Simulation summary

r2SCAN+rVV10 gives MnTe<sub>5</sub> (space group No. 65) a unit cell volume of 367.4 Å³, a number of atoms in the cell of 12 and a volume per atom of 30.62 Å³.
DFT-r2SCAN predicts that PdAgAl<sub>2</sub> (space group No. 123) has a volume of the conventional unit cell of 60.40 Å³ and a number of formula units Z of 1.
DFT-r2SCAN predicts that CrZn<sub>12</sub> (space group No. 204) (remark: not the ground state; doubtful) has a unit cell volume of 389.3 Å³ and a number of atoms in the cell of 26.
DFT-r2SCAN gives BaMoF6 (space group R-3) a volume of the unit cell (hexagonal axes) of 563.1 Å³ and a number of formula units Z of 3.